Computed values

| Compound | Space group | System | Theory | Remark | Result |
|---|---|---|---|---|---|
| Y2Si2O7 | P21/m | N on O's site, site 2e at 0.99 0.25 0.34, in the growth that favours it most | r²SCAN with HSE06 band edges | - | E_form at the VBM (q = +1) 1.29 eV; E_form at the VBM (q = 0) 2.54 eV; E_form at the VBM (q = -1) 4.63 eV |
| monoclinic InTaP2O12S | Cc | point defect Ti_Ta, growth conditions giving the lowest defect formation energy | r²SCAN with HSE06 band edges | further charges may be stable | E_form at the VBM (q = 0) 0.94 eV; E_form at the VBM (q = -1) 2.61 eV; E_form at the VBM (q = -2) 7.42 eV |
| orthorhombic Pt3ZnO6 | Cmmm | point defect v_Pt, Wyckoff site 2b, x = 0.5, y = 0, z = 0, at equilibrium with the host's decomposition phases | r²SCAN with HSE06 band edges | further charges may be stable | E_form at the VBM (q = 0) 2.29 eV; E_form at the VBM (q = -1) 2.34 eV; E_form at the VBM (q = -2) 2.53 eV |
| monoclinic Pt2CuS4 | P2/m | point defect F_S, 2m site (0.25, 0, 0.76), most favorable growth conditions for the defect | r²SCAN with HSE06 band edges | - | E_form at the VBM (q = +1) 0.57 eV; E_form at the VBM (q = 0) 1.47 eV |
| triclinic V2Mg2O7 | P-1 | point defect Eu_Mg, 2i site, fractional coordinates 0.07, 0.29, 0.58, growth regime where this defect forms most readily | r²SCAN with HSE06 band edges | - | E_form at the VBM (q = +2) -2.51 eV; E_form at the VBM (q = +1) -2.04 eV; E_form at the VBM (q = 0) 0.74 eV |
| tetragonal Cd3Mg2TeS4 | I-4m2 | point defect In_Cd, 4e site at (0, 0, 0.19), most favorable growth conditions for the defect | r²SCAN+rVV10 with HSE06 band edges | further charges may be stable | E_form at the VBM (q = +1) -0.80 eV; E_form at the VBM (q = -1) 2.62 eV |
| monoclinic C22H14 | P2_1 | point defect v_C, 2a position, fractional coordinates 0.4, 0.46, 0.58, equilibrated with the crystal's decomposition phases | r²SCAN+rVV10 with HSE06 band edges | - | E_form at the VBM (q = 0) -0.03 eV; E_form at the VBM (q = -1) 3.54 eV |
| orthorhombic CdCu2SiTe2S2 | Fmm2 | point defect H_i, growth conditions giving the lowest defect formation energy | r²SCAN with HSE06 band edges | - | E_form at the VBM (q = +1) 1.16 eV; E_form at the VBM (q = -1) 2.29 eV |